First-principles data

At the HSE06 hybrid DFT level, a nitrogen-on-oxygen substitution in BaIn2O4 (P21/c, #14) (4e site (0.46, 0.6, 0.19)) shows a zero phonon line (hole capture at charge -1) of 1.62 eV, a relaxation energy (hole capture at charge -1) of 1.07 eV, a mean phonon energy (hole capture at charge -1) of 41 meV, a lower bound on the Huang Rhys factor (hole capture at charge -1) of 26.1 and a classical barrier to nonradiative capture (hole capture at charge -1) of 0.07 eV.